DFT results

DFT-r2SCAN gives trigonal ordered Hf₀.₅Zr₁.₅C (space group P-3m1) a magnetic moment per atom of 0.00 μB/atom.
r2SCANh predicts that tetragonal CaZnTi₂O₆ (space group P4₂mc) has a magnetic moment per atom of 0.00 μB/atom.